In the lab, Ge (cubic, Fd-3m) shows a standard entropy of 31.1 J/(mol K) (298 K).
Q: What does PBEsol give for hexagonal-diamond Ge (P63/mmc)?
A: The entropy at 298.15 K is 32.47 J/(mol K).

Task: estimate the PBEsol result for AlBAs2 (P-4m2).
Answer: entropy at 298.15 K 90.60 J/(mol K)

In experiments on NbN (phase not stated), the standard entropy is 8.25 cal/(mol K) (298 K).
Task: estimate the PET-OMAD-S (machine-learned potential) result for WC-type NbN.
Answer: entropy at 298.15 K 30.92 J/(mol K)

Task: estimate the PBEsol result for tetragonal AlBP2 (P-4m2).
Answer: entropy at 298.15 K 65.40 J/(mol K)

Experimentally, Mg (P63/mmc) has a standard entropy of 32.68 J/(mol K) (298.15 K).
Q: What does PBEsol give for hcp Mg?
A: The entropy at 298.15 K is 31.52 J/(mol K).

As measured, SiC (α, P63mc) at ambient pressure has a standard entropy of 16.6 J/(mol K) (298 K).
Task: estimate the PBEsol result for 2H-SiC (at 2 GPa).
Answer: entropy at 298.15 K 17.074 J/(mol K)

Experimentally, C (graphite, P63/mmc) has a standard entropy of 5.74 J/(mol K) (298.15 K).
Task: estimate the PET-OMAD-S (machine-learned potential) result for hexagonal diamond (C).
Answer: entropy at 298.15 K 2.586 J/(mol K)

Task: estimate the PET-OMAD-S (machine-learned potential) result for AlB2-type YB2 (P6/mmm) (at 4 GPa).
Answer: entropy at 298.15 K 44.55 J/(mol K)